| Crystal | Symmetry | Functional | Remark | Highest zone-center phonon [cm⁻¹] |
|---|---|---|---|---|
| tetragonal Al3Pt4Ti | P4/mmm | PET-OMat-S (machine-learned potential) | without LO-TO splitting | 330 |
| orthorhombic Zn4CdMgSe2Te4 | C222 | PBEsol | without LO-TO splitting | 287 |